DFT results

Q: What does r2SCAN meta-GGA give for Zr2As2TeSe (space group Imm2)?
A: The mean Zr Bader volume is 14.0 Å³, the mean As Bader volume is 24.0 Å³, the mean Te Bader volume is 29.0 Å³ and the mean Se Bader volume is 26.2 Å³.

Task: estimate the r2SCAN meta-GGA result for Ca3MgAg8 (space group R3m).
Answer: mean Ca Bader volume 15.1 Å³, mean Mg Bader volume 11.0 Å³ and mean Ag Bader volume 24.9 Å³

Q: What does r2SCAN meta-GGA give for Sc2CoSn2 (space group I41/amd)?
A: The mean Sc Bader volume is 12.4 Å³, the mean Co Bader volume is 17.7 Å³ and the mean Sn Bader volume is 29.3 Å³.

Q: What does r2SCAN meta-GGA give for Ti6WAl5 (space group Cmmm)?
A: The mean Ti Bader volume is 12.3 Å³, the mean W Bader volume is 26.3 Å³ and the mean Al Bader volume is 18.5 Å³.

Task: estimate the r2SCAN meta-GGA result for AmCm3Zr4O14 (space group R-3m).
Answer: mean Am Bader volume 17.6 Å³, mean atomic basin volume of curium from Bader analysis 17.1 Å³, mean Zr Bader volume 10.1 Å³ and mean O Bader volume 13.9 Å³

Task: estimate the r2SCAN meta-GGA result for ordered V2Ga0.5Al0.5 (space group Cmmm).
Answer: mean V Bader volume 13.2 Å³, mean Ga Bader volume 17.4 Å³ and mean Al Bader volume 14.2 Å³

Q: What does r2SCAN meta-GGA give for Sr2Ru2Ge2C (space group C2/m)?
A: The mean Sr Bader volume is 18.9 Å³, the mean Ru Bader volume is 20.9 Å³, the mean Ge Bader volume is 24.7 Å³ and the mean C Bader volume is 14.2 Å³.

Q: What does r2SCAN meta-GGA give for Th2Ni17-type Yb2Co17?
A: The mean Yb Bader volume is 14.1 Å³ and the mean Co Bader volume is 12.2 Å³.

Task: estimate the r2SCAN meta-GGA result for Na2AuSn3 (space group P63/mmc).
Answer: mean Na Bader volume 9.9 Å³, mean Au Bader volume 32.7 Å³ and mean Sn Bader volume 33.6 Å³

Q: What does r2SCAN meta-GGA give for Sr3AgBiO6 (space group R-3c)?
A: The mean Ag Bader volume is 20.1 Å³, the mean Sr Bader volume is 16.9 Å³, the mean Bi Bader volume is 11.9 Å³ and the mean O Bader volume is 14.7 Å³.

Q: What does r2SCAN meta-GGA give for SrAg6Al2 (space group P4/mmm)?
A: The mean Sr Bader volume is 19.8 Å³, the mean Ag Bader volume is 21.3 Å³ and the mean Al Bader volume is 16.8 Å³.

Q: What does r2SCAN meta-GGA give for PdPt7 (space group Fm-3m)?
A: The mean Pd Bader volume is 13.5 Å³ and the mean Pt Bader volume is 15.5 Å³.

Task: estimate the r2SCAN meta-GGA result for Sc6CoNi5 (space group Cmmm).
Answer: mean Sc Bader volume 10.8 Å³, mean Co Bader volume 20.1 Å³ and mean Ni Bader volume 20.5 Å³

Task: estimate the r2SCAN+U result for Ca4CoO6 (space group R-3c).
Answer: mean Ca Bader volume 11.5 Å³, mean Co Bader volume 6.7 Å³ and mean O Bader volume 13.3 Å³

Q: What does r2SCAN meta-GGA give for Ti10GaSb5 (space group I422)?
A: The mean Ti Bader volume is 12.8 Å³, the mean Ga Bader volume is 20.3 Å³ and the mean Sb Bader volume is 28.2 Å³.

Task: estimate the r2SCAN meta-GGA result for Sm3Ga (space group Pm-3m).
Answer: mean Sm Bader volume 25.0 Å³ and mean Ga Bader volume 34.2 Å³

Task: estimate the r2SCAN meta-GGA result for Nb3Ru5 (space group Cmmm).
Answer: mean Nb Bader volume 12.5 Å³ and mean Ru Bader volume 16.8 Å³

Q: What does r2SCAN meta-GGA give for Sr3Ag8 (space group Immm)?
A: The mean Sr Bader volume is 20.6 Å³ and the mean Ag Bader volume is 26.8 Å³.

Q: What does r2SCAN+rVV10 give for dimethylammonium copper trichloride (space group P-1)?
A: The mean N Bader volume is 10.2 Å³, the mean H Bader volume is 5.3 Å³, the mean Cu Bader volume is 11.7 Å³, the mean C Bader volume is 9.5 Å³ and the mean Cl Bader volume is 29.1 Å³.

Task: estimate the r2SCAN meta-GGA result for LaRh4Sn (space group F-43m).
Answer: mean La Bader volume 18.7 Å³, mean Rh Bader volume 17.2 Å³ and mean Sn Bader volume 19.8 Å³

Q: What does r2SCAN meta-GGA give for Nb6RuZn (space group I4/mmm)?
A: The mean Nb Bader volume is 16.6 Å³, the mean Ru Bader volume is 21.3 Å³ and the mean Zn Bader volume is 15.2 Å³.

Q: What does r2SCAN meta-GGA give for TaW4Mo (space group P21/m)?
A: The mean Ta Bader volume is 14.4 Å³, the mean W Bader volume is 16.6 Å³ and the mean Mo Bader volume is 16.0 Å³.

Q: What does r2SCAN meta-GGA give for monoclinic hafnium(IV) fluoride?
A: The mean Hf Bader volume is 9.2 Å³ and the mean F Bader volume is 12.5 Å³.

Q: What does r2SCAN+U give for RaCr(PO4)2 (space group C2/m)?
A: The mean Ra Bader volume is 28.4 Å³, the mean Cr Bader volume is 6.7 Å³, the mean P Bader volume is 2.8 Å³ and the mean O Bader volume is 15.1 Å³.